Computed values

* Cd2Mg2SeTe3 [R3m]: PET-OMat-S (machine-learned potential) conventional cell volume (hexagonal axes) 804.4 Å³, number of formula units Z 3
* Ti6Ga2C (titanium gallium carbide) [Fm-3m]: PBEsol conventional cell volume (Z = 4) 531.8 Å³, volume per atom 14.77 Å³
* MgZnTe2 (magnesium zinc telluride) [I-42d]: r²SCAN conventional cell volume (16 atoms) 498.1 Å³
* HfWO5 (hafnium tungsten oxide) [I4mm]: PET-OMAD-S (machine-learned potential) conventional cell volume 268.4 Å³, number of atoms in the cell 14
* intermetallic PtInAl [F-43m]: PET-OMAD-S (machine-learned potential) conventional cell volume 233.9 Å³, number of formula units Z 4
* Cu3Nb4O12 [Im-3]: r²SCAN conventional cell volume (Z = 2) 430.5 Å³
* As6 In7 P1 [R3]: GFN1-xTB (tight binding) conventional cell volume (hexagonal axes) 1170 Å³, number of atoms in the cell 42
* RaFeO3 (radium iron oxide) [P6_3mc]: r2SCAN+U conventional cell volume (20 atoms) 275.4 Å³
* ilmenite-type ZnTiO3: optB88-vdW conventional cell volume (hexagonal axes, 30 atoms) 317.0 Å³
* Ti5Sn3O (titanium tin oxide) [P6_3/mcm]: r²SCAN conventional cell volume (18 atoms) 299.3 Å³, volume per atom 16.63 Å³
* intermetallic ZrCuGa2 [Cmcm]: r²SCAN conventional cell volume 255.0 Å³, number of atoms in the cell 16
* intermetallic Mg2Pt3Ga [R-3m]: r²SCAN conventional cell volume (hexagonal axes, Z = 3) 298.6 Å³, volume per atom 16.59 Å³
* TiAl2 [P63/mmc]: r2SCAN+rVV10 conventional cell volume 188.8 Å³, number of formula units Z 4
* Pb5 S4 Se1 [C2/m]: PET-OMat-S (machine-learned potential) conventional cell volume 552.9 Å³, number of formula units Z 2
* Cu2 O6 Se1 Ti1 [C2/c]: r2SCAN+rVV10 conventional cell volume (80 atoms) 986.4 Å³
* intermetallic Hf4Mn [I4/m]: r²SCAN conventional cell volume (Z = 2) 196.8 Å³